Calculated properties

formula; space group; system; method; result
RbAg3Br6; P1, #1; neutral Ag vacancy defect (site 1 of 3), vs. pure elements, 30 atoms/cell; PBEsol; defect formation enthalpy ΔH_f 1.16 eV
AlBP2; R3m, #160; -; r²SCAN; "lowest zone-center optical phonon frequency (negative if imaginary) 145.6 1/cm; isotropic average of the lattice thermal conductivity tensor at room temperature 62.00 W/m·K; lattice thermal conductivity perpendicular to the c axis at room temperature 59.94 W/m·K; c-axis lattice thermal conductivity at room temperature 66.12 W/m·K; orientation-averaged phonon thermal conductivity at room temperature for isotopically pure material 62.90 W/m·K"